Ir<sub>2</sub>NiRu (Pmmm)
functional: r2SCAN
D(E<sub>F</sub>): 0.99 per eV per atom

Co<sub>4</sub>Pt (I4/m)
functional: r2SCAN + SOC
orbital moment μ<sub>L</sub> of Co for spins parallel to the c axis: 0.066 μ_B
m<sub>orb</sub>(Co) for M ∥ a: 0.064 μ_B

Co<sub>2</sub>F<sub>8</sub>SrZn (P2/m)
functional: r2SCAN+U
remark: has imaginary modes; without LO-TO splitting
ω<sub>max</sub>(Γ): 497 cm⁻¹

AlFeMn<sub>2</sub> (Pmm2)
functional: r2SCAN + SOC
MAE density: 1.00 MJ/m³
magnetocrystalline anisotropy energy: 0.11 meV per magnetic atom

Mg<sub>2</sub>N<sub>3</sub>Nb (C2/c)
functional: PBEsol
lowest optical phonon frequency at Γ (imaginary shown as negative): 137.7 cm⁻¹
directionally averaged lattice thermal conductivity κ<sub>L</sub> at room temperature: 20.51 W/(m·K)
average lattice thermal conductivity of the isotopically pure crystal at room temperature: 20.77 W/(m·K)

InTe<sub>4</sub>Y<sub>5</sub> (I4/m)
functional: r2SCAN+rVV10
plasma frequency ω<sub>p</sub>: 3.49 eV
square root of the mean-square Fermi velocity: 6.18 ×10⁵ m/s
resistivity–mean free path product (ρλ): 25.6 ×10⁻¹⁶ Ω m²
smallest intraband plasma frequency: 3.29 eV
maximum Drude plasma frequency: 3.85 eV
ρ<sub>0λ</sub> along the best axis: 21.3 ×10⁻¹⁶ Ω m²

orthorhombic PtSi(101) on an orthorhombic Ag<sub>2</sub>SiO<sub>3</sub>(010) substrate
functional: r2SCAN+rVV10
smallest cross-interface atomic separation: 1.68 Å
potential step due to the interface dipole: -0.29 eV

Mo<sub>18</sub>Nb<sub>3</sub>S<sub>47</sub>Tc<sub>4</sub> (Cm)
functional: r2SCAN+rVV10
formation energy from the elements: -0.9 eV atom⁻¹